Calculated properties

## Mg3ZnSe4 [P-43m]
AM05 results
hole effective mass (harmonic mean over directions): 0.433 m0
Voigt–Reuss–Hill shear modulus: 18.03 GPa
Young's modulus E in the Hill approximation: 48.25 GPa
elastic constant C$_{11}$: 64.07 GPa
elastic constant C$_{12}$: 42.46 GPa